Compound	Symmetry	Method	Result
silver aluminium diselenide	#156	r2SCAN	spontaneous polarization P<sub>s</sub> 15.1 μC/cm²; barrier height for polarisation switching, upper bound 62.1 meV atom⁻¹; upper limit on the depth of the polar energy well 7.4 meV atom⁻¹; intrinsic coercive field E<sub>c</sub> (upper bound) 97.5 MV/cm; E<sub>nonpolar</sub> − E<sub>polar</sub> 7.4 meV atom⁻¹
InK<sub>6</sub>Te<sub>4</sub>Cl	#186	r2SCAN+rVV10	spontaneous polarization P<sub>s</sub> 5.4 μC/cm²; barrier height for polarisation switching, upper bound 56.9 meV atom⁻¹; upper limit on the depth of the polar energy well 56.9 meV atom⁻¹; E<sub>nonpolar</sub> − E<sub>polar</sub> 56.9 meV atom⁻¹